Computed values

Formula  Symmetry  Method  Result
La2GeSiO7  Cm  SevenNet-0 (machine-learned potential)  unit-cell volume (Z = 2) 343.4 Å³
MoTe2  P63mc  r2SCAN+rVV10  unit-cell volume 312.8 Å³; number of formula units Z 4
RbAg3F6  Cmmm  r2SCAN  unit-cell volume 336.1 Å³; number of formula units Z 2
VNb15  Cmmm  PBEsol  unit-cell volume 550.3 Å³; number of atoms in the cell 32; volume per atom 17.20 Å³
Al20V2Sc  Fd-3m  r2SCAN  unit-cell volume 2938 Å³; number of formula units Z 8
NbInH5  Imma  PBEsol  unit-cell volume 265.4 Å³; number of atoms in the cell 28
BiSnLi8Ba4As6  I-42m  GAM  unit-cell volume 988.8 Å³; number of formula units Z 2
AlCuF4  Cmmm  PBE  unit-cell volume (Z = 2) 152.6 Å³; volume per atom 12.71 Å³
zinc-blende GaP  F-43m  GFN1-xTB (tight binding)  unit-cell volume (Z = 4) 180.2 Å³; volume per atom 22.52 Å³
wurtzite InN  P63mc  MACE-MPA-0 (machine-learned potential)  unit-cell volume 64.68 Å³; number of formula units Z 2
UCs2O2Cl4  C2/m  r2SCAN  unit-cell volume (18 atoms) 534.8 Å³; volume per atom 29.71 Å³
CoPO  P213  r2SCAN  unit-cell volume 125.5 Å³; number of atoms in the cell 12
Cu5CaP2  Immm  r2SCAN  unit-cell volume (16 atoms) 228.0 Å³; volume per atom 14.25 Å³
Sn4BaCs2  P21/m  PBE  unit-cell volume 671.3 Å³; number of formula units Z 2
Ca3WO6  Pc  r2SCAN+U  unit-cell volume 524.0 Å³; number of atoms in the cell 40; volume per atom 13.10 Å³
ThCr2Si2-type Co2RbSe2  -  r2SCAN  unit-cell volume (10 atoms) 219.6 Å³; volume per atom 21.96 Å³
Ba6Zn2GaIn3  Immm  r2SCAN  unit-cell volume 880.3 Å³; number of formula units Z 2; volume per atom 36.68 Å³
TlKO2  R3m  r2SCAN  unit-cell volume (hexagonal axes, 12 atoms) 190.9 Å³; volume per atom 15.91 Å³
CrSi  P63/mmc  AM05  unit-cell volume (4 atoms) 65.94 Å³; volume per atom 16.49 Å³
GaFeRbF6  P312  PBEsol  unit-cell volume 149.2 Å³; number of formula units Z 1
CuZr5Ge3  P63/mcm  r2SCAN  unit-cell volume 335.9 Å³; number of formula units Z 2
YbPd3B2  P6/mmm  MACE-MPA-0 (machine-learned potential)  unit-cell volume (6 atoms) 82.14 Å³
BeNiCoSi  F-43m  BEEF-vdW  unit-cell volume 159.7 Å³; number of atoms in the cell 16; volume per atom 9.980 Å³
Sc3InO6  Cm  LDA  unit-cell volume 238.5 Å³; number of formula units Z 2; volume per atom 11.93 Å³